Computed values

[WC] Pb6 S1 Se1 Te4 [Cm], (100)-plane biaxial strain: -1%: calculated Eg = 0.45 eV
[SG4] Ge5 Si1 W3 [C2], +5.4% shear deformation between [001] and [010]: calculated Eg = 0.00 eV
[r2SCAN] As1 Ga3 S3 [R3m]: calculated Eg = 1.53 eV
[HSE06] Al2 As2 Ba1 [P2₁/c]: calculated Eg = 1.52 eV